Simulation summary

Formula	Space group	System	Theory	Remark	Result	lab value
orthorhombic Pd4Pt5	Immm	-	r2SCAN	-	plasma frequency 6.87 eV; rms Fermi velocity 3.87 ×10⁵ m/s; resistivity times mean free path 4.94 ×10⁻¹⁶ Ω m²; lowest plasma frequency 6.71 eV; highest plasma frequency 7.16 eV; resistivity times mean free path along best axis 4.48 ×10⁻¹⁶ Ω m²	-
rhombohedral MgGa2Se2S2	R-3m	300 K	r²SCAN+rVV10	-	lattice thermal conductivity (a) 19 W/(m K); lattice thermal conductivity (b) 19 W/(m K); lattice thermal conductivity (c) 2.4 W/(m K)	-
monoclinic In5Ga3P4As4	Cm	-	GW (G0W0 from r²SCAN)	-	computed widest gap near the Fermi level 1.091 eV; computed gap between filled and empty levels 1.091 eV	-
Sc2In2O	R-3m	-	r²SCAN+rVV10	-	density of states within about 0.2 eV of the Fermi level 0.410 states/eV per atom	-
tetragonal Ti4TaIr3	I4/mmm	-	PBEsol	-	lowest optical phonon at the zone centre (negative if imaginary) 115.2 cm⁻¹; resistivity from phonons at 300 K (in the basal plane) 28.06 μΩ cm; resistivity from phonons at 300 K (along c) 37.04 μΩ cm; electron-phonon coupling constant λ 0.248; electrons' mean free path at 300 K 8.866 nm	-
Sc5Si3 on AlGaN2(0001)	-	-	r2SCAN	-	interface energy -0.71 J/m²	-
alpha-Al2O3	R-3c	Ga_Al-Mg_Al complex	HSE06	-	transition level above valence band (+2/+1) 0.18 eV; transition level below conduction band (+2/+1) 7.92 eV; transition level above valence band (+1/0) 0.28 eV; transition level below conduction band (+1/0) 7.83 eV; transition level above valence band (0/-1) 0.71 eV; transition level below conduction band (0/-1) 7.40 eV	-
Mg14ZrAl	P-6m2	-	r2SCAN	-	quadrupole coupling size (Al) 1.73 MHz; highest NQR line (Al) 0.519 MHz	-
orthorhombic MgZr5Ir6	Immm	-	r2SCAN	-	unscreened plasma energy of free electrons 4.58 eV; least unscreened plasma energy over polarisations 3.32 eV; lowest plasmon 13.40 eV; plasmonic quality −ε1/ε2 at 633 nm 0.07; sunlight absorbed by an opaque piece 41 %; daylight through a 10 nm film 23 %	-
HfVW	P3m1	-	TM	-	density of states within about 0.2 eV of the Fermi level 1.123 states/eV per atom; mean Fermi velocity 2.941 10⁵ m/s	-
tetragonal NbNi4Al5(110) slab	P4/mmm	8.1 Å thick layer	HISS+SOC	doubtful: it includes the strain energy of another functional's geometry	surface energy 1.98 J/m2	-
orthorhombic Y2CuInS4	Cmcm	conduction electrons	r²SCAN with spin–orbit coupling	The undoped crystal's own electrons and holes change the coefficient by 10 μV/K or more up to 10¹⁸ per cm³ at 900 K, and the second set's often at heavier doping and lower temperature too. Those values hang on the gap, and on giving electrons and holes the same relaxation time. r2SCAN usually makes a gap too narrow. HSE06 gives these bands a gap of 1.35 eV	Seebeck coefficient at 600 K (doping 1e+18 per cm³) -596 μV/K; Seebeck coefficient at 600 K (doping 1e+19 per cm³) -399 μV/K; Seebeck coefficient at 600 K (doping 1e+20 per cm³) -210 μV/K; Seebeck coefficient at 600 K (doping 1e+21 per cm³) -54 μV/K	-
tetragonal YZrCu4Si4	P4/mmm	-	r2SCAN	-	mean Bader basin volume (Y) 14.5 Å³; mean Bader basin volume (Zr) 14.8 Å³; mean Bader basin volume (Cu) 13.4 Å³; mean Bader basin volume (Si) 16.5 Å³	-
a-Si0.7Ta0.24Sc0.06O2.09	-	-	HSE06	a learned potential made the glass	computed gap with tail states 5.120 eV	-
orthorhombic RhPd5Au6	Immm	-	r2SCAN	-	field gradient Vzz (Rh) -2.08 ×10²¹ V/m²; field gradient's asymmetry (Rh) 0.87	-
Rb2MoO4	C2/m	-	r2SCAN	-	energy above hull 0.0 meV/atom; cohesive energy 4.92 eV/atom; density 3.88 g/cm³	density 3.85 g/cm³